DFT results

Compound & Space group & Theory & Energy of formation [eV/atom] \\
\hline
CuRhYSi$_2$ & I$\bar{4}$m2 & DFT (r2SCAN) & -0.85 \\
UHgPb$_2$O$_8$ & Pmmm & DFT (r2SCAN) & -1.58 \\
MoAgCl$_4$ & C2/c & r2SCAN+U+rVV10 & -1.05 \\
LiSb3O4Cl2 & Amm2 & hybrid DFT (HSE06) & -1.35 \\
AlCuPdIr & F$\bar{4}$3m & SOGGA11 & -0.50 \\
CuHgSe$_2$O$_6$ & P2$_1$/c & DFT-PBEsol & -0.70 \\
Ga$_2$PdPtTi$_2$ & P$\bar{6}$m2 & PET-OMAD-S (machine-learned potential) & -0.78 \\
IrTcHf$_2$ & Fm$\bar{3}$m & DFT (r2SCAN) & -0.93 \\